Hg₂GaBr in P2₁/m, no. 11
functional: r2SCAN+rVV10
energy above the convex hull: 82 meV atom⁻¹
cohesive energy per atom: 1.73 eV per atom
DOS(E_F): 0.13 per eV per atom
unenhanced Sommerfeld coefficient γ: 1.20 mJ/(mol K²)
crystallographic density D_x: 8.69 g cm⁻³
energy of formation including the spin-orbit interaction: -0.216 eV per atom

La₂Rh₄NiPtB₂ in I4/mmm, no. 139
functional: PBEsol+DMFT
Sommerfeld coefficient: 1.96 mJ/(mol K²)

Sc₂Co₃Ga in P6₃/mmc, no. 194, (10-10) surface plane, film thickness 4.3 Å
functional: PBEsol+DMFT
Sommerfeld coefficient: 62.04 mJ/(mol K²)

Ti₃FeRu₄ in P4/mmm, no. 123
functional: DFT (r2SCAN)
energy above the convex hull: 12 meV atom⁻¹
cohesive energy per atom: 6.11 eV per atom
DOS(E_F): 0.30 per eV per atom
unenhanced Sommerfeld coefficient γ: 5.76 mJ/(mol K²)
crystallographic density D_x: 8.87 g cm⁻³

Sr6P2NSe in P21/c
functional: r2SCAN+rVV10
energy above the convex hull: 94 meV atom⁻¹
cohesive energy per atom: 3.88 eV per atom
DOS(E_F): 0.15 per eV per atom
unenhanced Sommerfeld coefficient γ: 3.6 mJ/(mol K²)
crystallographic density D_x: 3.88 g cm⁻³

SrCuP₂O₇ in P2₁/c, no. 14
functional: DFT (r2SCAN)
lattice vibrational entropy at 50 K: 13 J/(mol K)
lattice vibrational entropy at 100 K: 51 J/(mol K)
lattice vibrational entropy at 200 K: 129 J/(mol K)
lattice vibrational entropy at 298 K: 194 J/(mol K)
lattice vibrational entropy at 600 K: 342 J/(mol K)
lattice vibrational entropy at 1000 K: 470 J/(mol K)

SrPt₂Al₄ in Pnma, no. 62
functional: DFT (r2SCAN)
energy above the convex hull: 106 meV atom⁻¹
cohesive energy per atom: 4.78 eV per atom
DOS(E_F): 0.34 per eV per atom
unenhanced Sommerfeld coefficient γ: 5.53 mJ/(mol K²)
crystallographic density D_x: 7.62 g cm⁻³
energy of formation including the spin-orbit interaction: -0.834 eV per atom

Ba₃CrSb₂O₉ in P-3m1, no. 164
functional: r2SCAN+U
energy above the convex hull: 40 meV atom⁻¹
DOS(E_F): 0.08 per eV per atom
unenhanced Sommerfeld coefficient γ: 2.7 mJ/(mol K²)
crystallographic density D_x: 6.83 g cm⁻³
energy of formation including the spin-orbit interaction: -2.454 eV per atom

LaCuSn3 in Cmmm
functional: DFT (r2SCAN)
energy above the convex hull: 14 meV atom⁻¹
cohesive energy per atom: 3.99 eV per atom
DOS(E_F): 0.34 per eV per atom
unenhanced Sommerfeld coefficient γ: 4.05 mJ/(mol K²)
crystallographic density D_x: 7.31 g cm⁻³
energy of formation including the spin-orbit interaction: -0.469 eV per atom

Ta₃Pd₂ in I4/mmm, no. 139
functional: DFT (r2SCAN)
energy above the convex hull: 2 meV atom⁻¹
cohesive energy per atom: 6.72 eV per atom
DOS(E_F): 0.66 per eV per atom
unenhanced Sommerfeld coefficient γ: 7.80 mJ/(mol K²)
crystallographic density D_x: 15.03 g cm⁻³
energy of formation including the spin-orbit interaction: -0.309 eV per atom

AgInGa₂ in C2/m, no. 12
functional: DFT (r2SCAN)
energy above the convex hull: 111 meV atom⁻¹
cohesive energy per atom: 2.66 eV per atom
DOS(E_F): 0.32 per eV per atom
unenhanced Sommerfeld coefficient γ: 3.04 mJ/(mol K²)
crystallographic density D_x: 7.42 g cm⁻³

Mg2ZrZn3 in P4/mmm
functional: DFT (r2SCAN)
energy above the convex hull: 60 meV atom⁻¹
cohesive energy per atom: 2.44 eV per atom
DOS(E_F): 0.35 per eV per atom
unenhanced Sommerfeld coefficient γ: 4.98 mJ/(mol K²)
crystallographic density D_x: 5.31 g cm⁻³

MgCu₄Si₂ in R-3m, no. 166
functional: DFT (r2SCAN)
energy above the convex hull: 96 meV atom⁻¹
cohesive energy per atom: 3.86 eV per atom
DOS(E_F): 0.31 per eV per atom
unenhanced Sommerfeld coefficient γ: 5.04 mJ/(mol K²)
crystallographic density D_x: 5.75 g cm⁻³

TaNbW₂B₄ in Pmm2, no. 25
functional: DFT (r2SCAN)
energy above the convex hull: 0.0 meV atom⁻¹
cohesive energy per atom: 7.52 eV per atom
DOS(E_F): 0.35 per eV per atom
unenhanced Sommerfeld coefficient γ: 6.56 mJ/(mol K²)
crystallographic density D_x: 13.17 g cm⁻³
energy of formation including the spin-orbit interaction: -0.629 eV per atom

NiTi3S6 in P-31c
functional: DFT (r2SCAN)
energy above the convex hull: 0.0 meV atom⁻¹
cohesive energy per atom: 5.04 eV per atom
DOS(E_F): 0.42 per eV per atom
unenhanced Sommerfeld coefficient γ: 9.9 mJ/(mol K²)
crystallographic density D_x: 3.82 g cm⁻³
measured: Ni0.3333TiS2 (alloy): Sommerfeld coefficient 10 mJ/(mol K²)

La₄Te₃ in I-43d, no. 220
functional: r2SCAN+rVV10
energy above the convex hull: 31 meV atom⁻¹
cohesive energy per atom: 5.04 eV per atom
DOS(E_F): 0.33 per eV per atom
unenhanced Sommerfeld coefficient γ: 5.46 mJ/(mol K²)
crystallographic density D_x: 7.06 g cm⁻³
energy of formation including the spin-orbit interaction: -1.547 eV per atom